Simulation summary

r²SCAN gives LaPd2Zn (Pnma) a CIELAB lightness L* of 76, a CIELAB a* of 2, a b* coordinate in CIELAB colour space of 1 and a colour coordinate C* (CIELAB) of 3.
r2SCAN+rVV10 predicts that C7H11NO4 (P21) has a second-order elastic constant C44 of 16.7 GPa, a second-order elastic constant C55 of 12.4 GPa, a second-order elastic constant C66 of 7.3 GPa, a second-order elastic constant C15 of 3.1 GPa, a second-order elastic constant C25 of -2.6 GPa and a second-order elastic constant C35 of 9.2 GPa.
strained cells' stresses (r2SCAN) predicts that hexagonal antiperovskite Ba3BiN (temperature: 600, bands: hse06, carriers: holes, doping: 19) has a longitudinal (P-wave) modulus fed into AMSET of 46 GPa.
r²SCAN gives Fe7Ni (Im-3m) a ρ_calc of 8.07 g/cm³, a signed distance to the hull of all other phases (positive above) of 2 meV per atom, an energy of cohesion of 4.71 eV per atom and a DOS(E_F) of 0.29 per eV per atom.
r²SCAN predicts that BaCaMg2Ge2 (P-3m1) (calculated at 300 K) (remark: metallic, and in good metals electrons carry most of the heat; the lattice part leaves out scattering by electrons, so may be too high) has a lattice thermal conductivity of 1.1 W/m·K, an isotopically pure lattice thermal conductivity of 1.2 W/m·K, a lattice contribution to the thermal conductivity with 100 nm grains of 0.96 W/m·K, a thermal diffusivity of the lattice of 0.77 mm²/s, an isochoric volumetric heat capacity of 1.48 MJ/(m³ K) and a heat-capacity-weighted anharmonic linewidth (% of frequency) of 6.9.
r²SCAN predicts that CuGeSiP3 (Cm) (at 600 K) has a wavenumber below which modes carry 50% of the heat in a polycrystal with 100 nm grains of 82 1/cm and a wavenumber below which modes carry 90% of the heat in a polycrystal with 100 nm grains of 163 1/cm.
r2SCAN with HSE06's shift predicts that a-Ge38Sb24Se38 (remark: a learned potential made the glass; this method failed a lab check: Tauc gap, between like materials) has a computed E_Tauc of 0.615 eV.
HSE predicts that interstitial Au (Au_i) in Y3Au3Sb4 (I-43d) has a trap level E_t − E_v (0/+) of 0.97 eV and a trap depth E_c − E_t (0/+) of 0.00 eV.
r²SCAN predicts that AgNiO2 (Pnma) has a ρ_calc of 6.95 g/cm³, a signed distance to the hull of all other phases (positive above) of 93 meV per atom and an energy of cohesion of 4.01 eV per atom.
DFT-LDA gives Zn2SnGeN4 (I-4) (+0.5% axial strain in the [001] direction) a computed energy gap of 0.83 eV.
r2SCAN+rVV10 gives Cr2RhTe6 (P-31m) (remark: metallic, and in good metals electrons carry most of the heat) a B/G of 2.88, a longitudinal speed of sound of 2.97 km/s, a sound velocity v_T (shear mode) of 1.45 km/s, a mean sound velocity v_m of 1.62 km/s, a Debye temperature of 164 K and a minimal lattice thermal conductivity (k_min) of 0.38 W/m·K.
r2SCAN+rVV10 predicts that HoZrSb (I4/mmm) has a bulk modulus of 86 GPa.